Calculated properties

Within DFT-r2SCAN, Sc11Sb3O24 (space group #1) is found to have a 3d-projected electron count per Sc site in the occupied bands of 1.2, a Sc 3d-band center vs. VBM (occupied states) of -2.32 eV, a 5s-projected electron count per Sb site in the occupied bands of 0.7, a Sb 5s-band center vs. VBM (occupied states) of -7.63 eV, a 5p-projected electron count per Sb site in the occupied bands of 1.0 and a Sb 5p-band center vs. VBM (occupied states) of -4.44 eV.
Within DFT-r2SCAN, TiTaP (space group #62) is found to have a 3d-projected electron count per Ti site in the occupied bands of 3.0, an E_F-referenced center of mass of the occupied Ti 3d partial DOS of -2.14 eV, a 5d-projected electron count per Ta site in the occupied bands of 4.3, an E_F-referenced center of mass of the occupied Ta 5d partial DOS of -2.94 eV, a 3p-projected electron count per P site in the occupied bands of 3.7 and an E_F-referenced center of mass of the occupied P 3p partial DOS of -5.06 eV.
Within r²SCAN+rVV10, Rb2TeSe4 (space group #12) is found to have a 4p-projected electron count per Se site in the occupied bands of 4.5 and a Se 4p-band center vs. VBM (occupied states) of -2.52 eV.
Within r²SCAN+rVV10, Pd2CrSe6 (space group #12) is found to have a 4d-projected electron count per Pd site in the occupied bands of 8.7, an E_F-referenced center of mass of the occupied Pd 4d partial DOS of -3.88 eV, a 3d-projected electron count per Cr site in the occupied bands of 4.8, an E_F-referenced center of mass of the occupied Cr 3d partial DOS of -1.99 eV, a 4p-projected electron count per Se site in the occupied bands of 4.3 and an E_F-referenced center of mass of the occupied Se 4p partial DOS of -2.96 eV.
TbCr6Ge6 (space group Amm2) was studied in DFT-r2SCAN, where its 5d-projected electron count per Tb site in the occupied bands equals 2.4, its E_F-referenced center of mass of the occupied Tb 5d partial DOS equals -3.25 eV, its 3d-projected electron count per Cr site in the occupied bands equals 5.1, its E_F-referenced center of mass of the occupied Cr 3d partial DOS equals -2.41 eV, its 4s-projected electron count per Ge site in the occupied bands equals 1.4 and its E_F-referenced center of mass of the occupied Ge 4s partial DOS equals -9.09 eV.
Ba3La3MgSe8 (space group #166) was studied in r²SCAN+rVV10, where its 5p-projected electron count per Ba site in the occupied bands equals 6.0, its E_F-referenced center of mass of the occupied Ba 5p partial DOS equals -14.28 eV, its 5d-projected electron count per La site in the occupied bands equals 1.8, its 4f-projected electron count per La site in the occupied bands equals 0.2, its E_F-referenced center of mass of the occupied La 4f partial DOS equals -2.97 eV and its 4p-projected electron count per Se site in the occupied bands equals 5.0.
Ag3Ti3S8 (space group #166) was studied in DFT-r2SCAN, where its 4d-projected electron count per Ag site in the occupied bands equals 9.7, its E_F-referenced center of mass of the occupied Ag 4d partial DOS equals -3.91 eV, its 3d-projected electron count per Ti site in the occupied bands equals 2.6, its E_F-referenced center of mass of the occupied Ti 3d partial DOS equals -3.23 eV, its 3p-projected electron count per S site in the occupied bands equals 4.7 and its E_F-referenced center of mass of the occupied S 3p partial DOS equals -3.30 eV.
Cu3Au-type La3In was studied in DFT-r2SCAN, where its 5p-projected electron count per In site in the occupied bands equals 2.2 and its E_F-referenced center of mass of the occupied In 5p partial DOS equals -1.19 eV.
Ca2PtZn4Ge3 (space group #115) was studied in DFT-r2SCAN, where its 4p-projected electron count per Ge site in the occupied bands equals 4.0 and its E_F-referenced center of mass of the occupied Ge 4p partial DOS equals -2.97 eV.
Within r²SCAN+U, YNi7O12 (space group #204) is found to have a 4d-projected electron count per Y site in the occupied bands of 1.1, an E_F-referenced center of mass of the occupied Y 4d partial DOS of -3.67 eV, a 3d-projected electron count per Ni site in the occupied bands of 8.0, an E_F-referenced center of mass of the occupied Ni 3d partial DOS of -3.98 eV, a 2p-projected electron count per O site in the occupied bands of 5.0 and an E_F-referenced center of mass of the occupied O 2p partial DOS of -3.66 eV.
Within DFT-r2SCAN, Hf2TaNbC4 (space group #10) is found to have a 5d-projected electron count per Hf site in the occupied bands of 2.8, a 5d-projected electron count per Ta site in the occupied bands of 3.6, a 4d-projected electron count per Nb site in the occupied bands of 3.8, a 2p-projected electron count per C site in the occupied bands of 3.3 and an E_F-referenced center of mass of the occupied C 2p partial DOS of -4.03 eV.
Within DFT-r2SCAN, VCuSb (space group #129) is found to have a 3d-projected electron count per V site in the occupied bands of 4.0, an E_F-referenced center of mass of the occupied V 3d partial DOS of -1.82 eV, a 3d-projected electron count per Cu site in the occupied bands of 9.7, an E_F-referenced center of mass of the occupied Cu 3d partial DOS of -3.32 eV, a 5s-projected electron count per Sb site in the occupied bands of 1.7 and an E_F-referenced center of mass of the occupied Sb 5s partial DOS of -9.69 eV.